According to G0W0 from HSE06, B-type Sm₂O₃ (geometry: r2SCAN) (remark: 4f levels left out) has a calculated bandgap of 6.27 eV. In experiments on Sm2O3 (B-form, C2/m), the optical gap is 5.04 eV (film, 298 K, UV absorption edge).

At the r²SCAN level, TiCrN (P4/nmm, no. 129) shows a ħω_p (intraband, unscreened) of 4.23 eV, a minimum unscreened ħω_p over polarizations of 0.78 eV, an energy of the lowest plasmon mode of 12.28 eV, a solar-weighted absorptance of an optically thick sample of 45 %, a visible light transmission (VLT) through a 10 nm film of 21 % and an energy width ΔE of the hyperbolic window of 0.31 eV.

According to r²SCAN, GaPt₄Mg₃ (I4/mmm, no. 139) has an absorptive part of the interband relative permittivity at 3 eV of 13 and an absorptive part of the interband relative permittivity at 5 eV of 6.1.

According to r2SCAN+DMFT at 600 K with a fixed double counting, PdVTi₂ (Fm-3m, no. 225) (double counting: fixed, bands: r2scan, kelvin: 600) has a magnetic-ion contribution to the states at the poorer edge of the DMFT gap (0 if there is no gap or a wide band sets it) of 0.00 %.

According to HSE, ScNa₃F₇ (Cm, no. 8) has a calculated spin-resolved band gap (one channel) of 9.54 eV.

At the SOGGA11-X level, Zn2CdTe3 (Cmc21) shows a calculated bandgap of 3.51 eV.

At the r2SCAN+U level, MnOF (Imma, no. 74) (300 K) shows a median mean free path of heat carriers of 30 nm, a median group velocity v_g of the heat carriers of 3.6 km/s and a median relaxation time τ of the heat carriers of 6.0 ps.

According to GGA-PBEsol, YSi2TaS8 (I-4m2) (remark: doubtful) has a mean electronic dielectric constant ε_∞ of 9.778 and an isotropically averaged refractive index n(λ → ∞) of 3.127.

According to r2SCAN + spin-orbit coupling, Ba2SrCaTe4 (P2/m) has an intrinsic thermopower at 900 K with a scattering rate proportional to the density of states of -210 μV K⁻¹.

At the HSE level, Ba2AgAs (R3m) (on the lattice of Ba2AgP) shows a calculated minimum vertical band gap of 1.262 eV.

At the r2SCAN+rVV10 level, a film of C49 ZrSi₂(010) on rhombohedral Bi₂Te₃(0001) (remark: this method failed a lab check: work of separation) shows a work of separation of 1.10 J/m².

At the r2SCAN with HSE06 band edges level, an O vacancy (V(O)) in GaNaO₂ (Pna2₁, no. 33) (crystallographic site 4a located at 0.04, 0.59, 0.36) (remark: further charges may be stable) shows a zero-phonon line for electron capture in charge state +2 of 2.43 eV, a lattice relaxation energy for electron capture by the +2 charge state of 1.44 eV, an average vibrational quantum for electron capture by a centre of charge +2 of 27 meV, a HR factor S, lower limit (e⁻ capture, charge state +2) of 53.6, a classical electron capture barrier ΔE_b (initial charge +2) of 0.17 eV and a PL peak position for radiative electron capture by the +2 charge state of 0.99 eV.